DFT results

At the r2SCAN with HSE06 band edges level, Gd on Li's site in LiTaO3 [Pnma] (remark: further charges may be stable) shows a unpaired electrons outside 4f shells (charge +2) of 0.00 and a unpaired electrons outside 4f shells (charge +1) of 1.

At the r2SCAN+rVV10 with HSE06 band edges level, the Mg_Tm defect in CsTmZnSe3 (cesium thulium zinc selenide) [Cmcm, no. 63] (remark: further charges may be stable) shows a unpaired electrons outside 4f shells (charge 0) of 1 and a unpaired electrons outside 4f shells (charge -1) of 0.00.

According to r2SCAN with HSE06 band edges, the Sm_Zn defect in Mg4ZnO5 (magnesium zinc oxide) [C2/m, no. 12] (remark: further charges may be stable) has a unpaired electrons outside 4f shells (charge +1) of 0.00 and a unpaired electrons outside 4f shells (charge 0) of 1.

At the r2SCAN+rVV10 with HSE06 band edges level, the Gd_Cd defect in CsYCdSe3 (cesium yttrium cadmium selenide) [Cmcm, no. 63] shows a unpaired electrons outside 4f shells (charge +1) of 0.00, a unpaired electrons outside 4f shells (charge 0) of 1 and a unpaired electrons outside 4f shells (charge -1) of 0.00.

At the r2SCAN with HSE06 band edges level, the Er_Ca defect in CaBa2C6O6N6 [R-3, no. 148] shows a unpaired electrons outside 4f shells (charge +1) of 0.00, a unpaired electrons outside 4f shells (charge 0) of 1, a unpaired electrons outside 4f shells (charge -1) of 0.00 and a unpaired electrons outside 4f shells (charge -3) of 0.00.

At the r2SCAN+rVV10 with HSE06 band edges level, the Zr_Er defect in ErPrH2Cl4 [P-6m2, no. 187] shows a unpaired electrons outside 4f shells (charge +1) of 0.00 and a unpaired electrons outside 4f shells (charge 0) of 1.

According to r2SCAN+rVV10 with HSE06 band edges, Tm on K's site in cubic antiperovskite K3OI (remark: further charges may be stable) has a unpaired electrons outside 4f shells (charge +2) of 0.00, a unpaired electrons outside 4f shells (charge +1) of 1 and a unpaired electrons outside 4f shells (charge 0) of 0.00.